According to HSE06, C<sub>12</sub>H<sub>12</sub>Br<sub>2</sub>CdN<sub>2</sub> in C2/c has a computed energy gap of 3.46 eV.

According to HSE06, SrZnP in Pnma has a computed energy gap of 0.00 eV.

According to DD-RSH-CAM, C<sub>4</sub>H<sub>6</sub>Cl<sub>10</sub>Si<sub>4</sub> in P-1 has a computed energy gap of 8.63 eV.

At the LDA level, Rb<sub>2</sub>NaAlF<sub>6</sub> in Fm-3m (on the lattice of K2NaAlF6) shows a computed energy gap of 7.44 eV.